Simulation summary

ordered In₀.₆Al₀.₄P₀.₆Sb₀.₄ in Imm2, +0.5% uniaxial strain along [100]
functional: r²SCAN
maximum distance from Al to its first-shell neighbors: 2.642 Å
average strain perpendicular to the loading direction: -0.136 %